We ran HSE06 on Cd3ZnTe2S2 (space group Pmm2) and found that its conventional cell volume (8 atoms) is 228.3 Å³ and its volume per atom is 28.53 Å³.